According to r2SCAN meta-GGA, rhombohedral Ca2CoIr3 (space group #166) has a ρλ along the worst axis of 16.0 ×10⁻¹⁶ Ω m² and a current spin polarization of 5 %.

According to r2SCAN meta-GGA, rhombohedral Ba6PtAu2P (space group #146) has a ρλ along the worst axis of 58.1 ×10⁻¹⁶ Ω m².

At the r2SCAN meta-GGA level, CaAgSi2 (space group Pnma) shows a ρλ along the worst axis of 44.4 ×10⁻¹⁶ Ω m².

At the r2SCAN+rVV10 level, monoclinic PdHBr4 (space group #15) shows a ρλ along the worst axis of 127 ×10⁻¹⁶ Ω m² and a current spin polarization of 100 %.

According to r2SCAN meta-GGA, SrAgAuZn2 (space group Imm2) has a ρλ along the worst axis of 18.6 ×10⁻¹⁶ Ω m².

At the r2SCAN meta-GGA level, ScNiSi2 (space group Immm) shows a ρλ along the worst axis of 26.4 ×10⁻¹⁶ Ω m².

At the r2SCAN meta-GGA level, orthorhombic BaNi5Sb2 (space group #71) shows a ρλ along the worst axis of 26.3 ×10⁻¹⁶ Ω m².

At the r2SCAN meta-GGA level, TiPd5Cu4 (space group P4/mmm) shows a ρλ along the worst axis of 20.7 ×10⁻¹⁶ Ω m².

At the r2SCAN meta-GGA level, YZn6Ga6 (space group Immm) shows a ρλ along the worst axis of 16.5 ×10⁻¹⁶ Ω m².

At the r2SCAN meta-GGA level, orthorhombic La4Pt3Ag (space group #25) shows a ρλ along the worst axis of 20.3 ×10⁻¹⁶ Ω m².

According to r2SCAN meta-GGA, tetragonal PbZr2O2 (space group #139) has a ρλ along the worst axis of 86.2 ×10⁻¹⁶ Ω m².

According to r2SCAN meta-GGA, monoclinic Sc2Zr4In3 (space group #12) has a ρλ along the worst axis of 41.9 ×10⁻¹⁶ Ω m².

At the r2SCAN meta-GGA level, tetragonal ZrMn4As2 (space group #136) shows a ρλ along the worst axis of 27.9 ×10⁻¹⁶ Ω m².

According to r2SCAN meta-GGA, tetragonal GdTaSi (space group #129) has a ρλ along the worst axis of 84.5 ×10⁻¹⁶ Ω m² and a current spin polarization of 24 %.

According to r2SCAN meta-GGA, tetragonal ZrTiPdCu (space group #99) has a ρλ along the worst axis of 13.7 ×10⁻¹⁶ Ω m².

At the r2SCAN meta-GGA level, PrRhIn5 (space group P4/mmm) shows a ρλ along the worst axis of 26.1 ×10⁻¹⁶ Ω m².

According to r2SCAN meta-GGA, tetragonal PtAu8 (space group #139) has a ρλ along the worst axis of 14.2 ×10⁻¹⁶ Ω m².

At the r2SCAN meta-GGA level, hexagonal LaHfGe3 (space group #194) shows a ρλ along the worst axis of 32.1 ×10⁻¹⁶ Ω m².

At the r2SCAN meta-GGA level, tetragonal Mg2VNi9 (space group #123) shows a ρλ along the worst axis of 29.9 ×10⁻¹⁶ Ω m² and a current spin polarization of -3 %.

According to r2SCAN meta-GGA, tetragonal La2Pt4AuSi3 (space group #115) has a ρλ along the worst axis of 43.1 ×10⁻¹⁶ Ω m².

At the r2SCAN meta-GGA level, tetragonal Hf5Ru4Au (space group #123) shows a ρλ along the worst axis of 29.6 ×10⁻¹⁶ Ω m².

According to r2SCAN meta-GGA, monoclinic CaMnGe2 (space group #11) has a ρλ along the worst axis of 93.3 ×10⁻¹⁶ Ω m².

At the r2SCAN meta-GGA level, tetragonal BaTa4O6 (space group #123) shows a ρλ along the worst axis of 31.1 ×10⁻¹⁶ Ω m².

According to r2SCAN meta-GGA, tetragonal LaZnSi (space group #119) has a ρλ along the worst axis of 25.5 ×10⁻¹⁶ Ω m² and a current spin polarization of 1 %.